compound & symmetry & functional & result \\
\hline
Sr2IBrF2 & P4mm, No. 99 & r²SCAN+rVV10 & m* of holes parallel to the (001) plane 1.1 mₑ \\
AuAc4LiO8 & Cmmm, No. 65 & r²SCAN & m*h,a 3.5 mₑ; c-axis hole effective mass 4.9 mₑ; m*h,b 5.7 mₑ \\
CrVO4-type TiPO4 & Cmcm & r²SCAN+U & c-axis hole effective mass 5.5 mₑ; m*h,a 9.0 mₑ; m*h,b 47 mₑ \\
Ti4PbCa3O12 & Pm, No. 6 & r²SCAN & hole mass 7° off the ab-plane normal 0.90 mₑ; valence-band hole effective mass at an angle of 7° to a 3.7 mₑ; m*h,b 7.1 mₑ \\
potassium metaarsenate & P-1, No. 2 & r²SCAN & m*h (∥ [110]) 7.1 mₑ; hole mass 4° off [1−10] 43 mₑ \\
Ba2PdP2O8 & C2/m, No. 12 & r²SCAN & m*h,b 1.6 mₑ \\
BaSrMgSbAs & Cmc21 & r²SCAN+rVV10 & m*h,a 0.52 mₑ; m*h,b 0.66 mₑ; c-axis hole effective mass 1.5 mₑ \\
cobalt(III) phosphate & P21/c, No. 14 & r²SCAN+U & m*h,b 5.1 mₑ; valence-band hole effective mass at an angle of 6° to a 22 mₑ \\
chromium ferrite & P41, No. 76 & r²SCAN+U & c-axis hole effective mass 16 mₑ \\
Ca2AsI & R-3m, No. 166 & r²SCAN+rVV10 & m* of holes parallel to the (001) plane 1.4 mₑ; c-axis hole effective mass 2.5 mₑ \\
C14H13Cl2NO3 & P-1, No. 2 & r²SCAN+rVV10 & hole mass 17° off [1−1−1] 9.6 mₑ; hole mass 5° off [1−11] 14 mₑ \\
RbKCo2Br8 & P1 & r²SCAN+U+rVV10 & effective mass of holes at 12° to the c-axis 5.9 mₑ; valence-band hole effective mass at an angle of 11° to a 13 mₑ; hole mass 5° off the (010) normal 27 mₑ \\
PbPF6Br & P1, No. 1 & r²SCAN & m*h (∥ [110]) 0.92 mₑ; hole mass 4° off [1−10] 2.6 mₑ \\
CuAg2BrCl2 & Cmc21, No. 36 & r²SCAN+rVV10 & c-axis hole effective mass 2.2 mₑ; m*h,a 2.7 mₑ; m*h,b 7.7 mₑ \\
Sn2PbRb3Cl9 & P-3m1, No. 164 & r²SCAN+rVV10 & m* of holes parallel to the (001) plane 0.15 mₑ; c-axis hole effective mass 0.14 mₑ \\
NH4FeCl3 & P1 & r²SCAN+U+rVV10 & m*h,a 2.7 mₑ; m*h (∥ [01−1]) 40 mₑ \\